At the the study of a defect (r2SCAN, along one configuration coordinate) level, Sn on W's site in WO3 in Pbcm shows a full width at half height of the defect luminescence band at 300 K of 0.69 eV and a defect electron-phonon coupling strength (Huang-Rhys S) of 21.3. According to the study of a defect (r2SCAN, along one configuration coordinate), the Zn(Al) defect in AlN has a full width at half height of the defect luminescence band at 300 K of 0.51 eV and a defect electron-phonon coupling strength (Huang-Rhys S) of 6.7. According to the study of a defect (r2SCAN, along one configuration coordinate), the Cu(Zn) defect in ZnMgSi2As4 in I-4, no. 82 has a full width at half height of the defect luminescence band at 300 K of 0.18 eV. According to the study of a defect (r2SCAN, along one configuration coordinate), the Zr(V) defect in tetragonal VLaO4 in I41/amd, no. 141 has a full width at half height of the defect luminescence band at 300 K of 0.61 eV and a defect electron-phonon coupling strength (Huang-Rhys S) of 19.6.